FeS2O6F2 (C2) by B3LYP -> magnetic moment 0.00 μB per formula unit
La2BeAl2O7 (P-42_1m) by r2SCAN -> magnetic moment 0.00 μB per formula unit
Pb15NiS48 (P1) by r²SCAN+rVV10 -> magnetic moment 0.00 μB per formula unit
NaLiO (P4/nmm) by r2SCAN -> magnetic moment 0.00 μB per formula unit
BaPtSb (P-6m2) by r2SCAN -> magnetic moment 0.00 μB per formula unit
CaIrRhO6 (P-31m) by PBEsol (remark: another spin order may be lower) -> magnetic moment 1.95 μB per formula unit
pavonite (AgBi3S5) by HSE06 -> magnetic moment 0.00 μB per formula unit
BaLaTaO5 (P-1) by r2SCAN -> magnetic moment 0.00 μB per formula unit
LaNiCu (Pnma) by r2SCAN -> magnetic moment 0.00 μB per formula unit
GdIr2B2 (Fddd) by r2SCAN -> magnetic moment 7.33 μB per formula unit
Ca3Zn6Ga5 (C2/m) by r2SCAN -> magnetic moment 0.00 μB per formula unit
LaPtIn (P-62m) by r2SCAN -> magnetic moment 0.00 μB per formula unit
HoRh2P2 (I4/mmm) by r2SCAN (remark: 4f moments left out) -> magnetic moment 0.00 μB per formula unit
CuInSnS4 (I-4) by r²SCAN+rVV10 -> magnetic moment 0.00 μB per formula unit
MnFe3 (P4/mmm) by PBEsol (remark: other calculations of this phase find no net moment) -> magnetic moment 7.15 μB per formula unit
Ca3NbO5 (C2/m) by HSE06 -> magnetic moment 0.00 μB per formula unit
hexagonal ScRuSi by PBEsol -> magnetic moment 0.00 μB per formula unit
BaPrNiO4 (Amm2) by r2SCAN (remark: 4f moments left out) -> magnetic moment 0.00 μB per formula unit
BiTi2O6 (C2/m) by r²SCAN+rVV10 -> magnetic moment 0.00 μB per formula unit
InAsSe3 (Pnma) by r²SCAN+rVV10 -> magnetic moment 0.00 μB per formula unit
BiB2AsO6 (C2) by HSE06 -> magnetic moment 0.00 μB per formula unit
MnCoBi3 (Cmmm) by AM05 (remark: another spin order may be lower) -> magnetic moment 3.88 μB per formula unit
Ni2SnO4 (Fd-3m) by TM (remark: doubtful: the cell isn't fully relaxed; other calculations of this phase find no net moment) -> magnetic moment 4.00 μB per formula unit
GeTe3O8 (Ia-3) by r2SCAN -> magnetic moment 0.00 μB per formula unit